- zirconium nitride bromide in R-3m, Zr$_{i}$ defect: r2SCAN+rVV10 with HSE06 band edges (remark: further charges may be stable) emission bandwidth at 300 K for electron capture by a center of charge +4 0.29 eV
- CaPdF$_5$ in C2/c: SevenNet-l3i5 (machine-learned potential) E$_{form}$ -2.5 eV per atom